Simulation summary

## Zn3N2 (space group Pn-3m, cubic)
HSE06 results
heat of formation: 0.4 eV per atom
lab value: Zn3N2 (Ia-3): formation enthalpy -22.18 kJ/mol (298 K)

## KRuBr6 (space group F-43m, cubic)
r2SCAN results
heat of formation: -0.7 eV per atom

## LiSiB (space group F-43m)
r2SCAN results
heat of formation: -0.2 eV per atom

## Ba2ThZrO6 (space group Fm-3m)
HSE06 results
heat of formation: -3.4 eV per atom